Calculated properties

According to r2SCAN, a (001)-oriented orthorhombic AlSiP3 surface in Pnma, No. 62 (top layer 2 P, then P) has a half the trace of the surface stress tensor (tensile positive) of 1.0 N/m.
According to r2SCAN+rVV10, the (100) facet of tetragonal PF5 (phosphorus(V) fluoride) in I4/m, No. 87 (top layer a half layer of F, then F) has a half the trace of the surface stress tensor (tensile positive) of 0.1 N/m.
According to r2SCAN, a (001)-oriented orthorhombic potassium cadmium fluoride surface (top layer 2 F, then F) has a half the trace of the surface stress tensor (tensile positive) of 0.5 N/m.
According to r2SCAN+rVV10, a (111)-oriented monoclinic Zn4(P2S6)3 surface in C2/m, No. 12 (top layer a half layer of S, then S (out of ZnS), Zn (out of ZnS), PS, a half layer of S and S) has a half the trace of the surface stress tensor (tensile positive) of 0.0 N/m.
According to r2SCAN, a (061)-oriented orthorhombic Mn3Al2B2 surface in Cmmm, No. 65 (top layer B, then Mn) has a half the trace of the surface stress tensor (tensile positive) of 1.5 N/m.
According to r2SCAN, the (100) surface of Mg3MnNi2 in Fd-3m (ending in half a plane of Mn over 2 Ni) has a half the trace of the surface stress tensor (tensile positive) of 0.5 N/m.
According to r2SCAN, the (001) surface of SrCa2Ag in Cmcm (ending in Ca over SrAg) has a half the trace of the surface stress tensor (tensile positive) of 0.6 N/m.
According to r2SCAN, a (101)-oriented tetragonal Sc4MgRh5 surface in P4/mmm, No. 123 (top layer ScRh, then ScRh and MgRh) has a half the trace of the surface stress tensor (tensile positive) of 0.6 N/m.
At the r2SCAN+rVV10 level, a (110)-oriented tetragonal In2BiSb surface in I-42d, No. 122 (top layer In2BiSb, then In2BiSb) shows a half the trace of the surface stress tensor (tensile positive) of 0.5 N/m.
According to r2SCAN, the (100) facet of tetragonal Cr2B (dichromium boride) in I4/mcm, No. 140 (top layer a half layer of B, then Cr) has a half the trace of the surface stress tensor (tensile positive) of 2.2 N/m.
At the r2SCAN+rVV10 level, a (0001)-oriented hexagonal In2Bi surface in P6_3/mmc, No. 194 (top layer a half layer of In, then InBi) shows a half the trace of the surface stress tensor (tensile positive) of 0.6 N/m.
According to r2SCAN+rVV10, a (001)-oriented monoclinic Y4N2Te3 surface in P2_1/c, No. 14 (top layer Te, then 2 Te) has a half the trace of the surface stress tensor (tensile positive) of 0.5 N/m.
According to r2SCAN+rVV10, a (100)-oriented orthorhombic BaCaZnP2 surface in Cmc2_1, No. 36 (top layer BaCaZnP2, then BaCaZnP2) has a half the trace of the surface stress tensor (tensile positive) of 0.1 N/m.
At the r2SCAN level, the (10-11) surface of Hf5Al3N in P63/mcm (ending in half a plane of HfAl over HfAl and Hf) shows a half the trace of the surface stress tensor (tensile positive) of 1.4 N/m.
At the r2SCAN level, the (110) surface of Zn2SnSiAs4 in I-42m (ending in half a plane of Zn over As) shows a half the trace of the surface stress tensor (tensile positive) of 0.4 N/m.
At the r2SCAN level, the (100) surface of Bi3InMo2O12 in C2/c (ending in O over O and Mo) shows a half the trace of the surface stress tensor (tensile positive) of 0.9 N/m.